Computed values

monoclinic Sr2MnCmO6 (No. 14) was studied in r2SCAN+U, where its EFG tensor eigenvalue V_zz for Sr equals -3.87 ×10²¹ V/m², its strontium electric field gradient (EFG) asymmetry parameter equals 0.45, its absolute value of the nuclear quadrupole coupling constant of strontium equals 28.6 MHz, its highest ν_NQR(Sr) equals 4.68 MHz, its EFG tensor eigenvalue V_zz for Mn equals 0.44 ×10²¹ V/m² and its manganese electric field gradient (EFG) asymmetry parameter equals 0.48.
Within r2SCAN+rVV10, tetragonal AcRbTe4 (No. 125) is found to have an EFG tensor eigenvalue V_zz for Rb of -1.13 ×10²¹ V/m², a rubidium electric field gradient (EFG) asymmetry parameter of 0.00, an absolute value of the nuclear quadrupole coupling constant of rubidium of 3.66 MHz, a highest ν_NQR(Rb) of 1.83 MHz, an EFG tensor eigenvalue V_zz for Ac of 2.76 ×10²¹ V/m² and an actinium electric field gradient (EFG) asymmetry parameter of 0.00.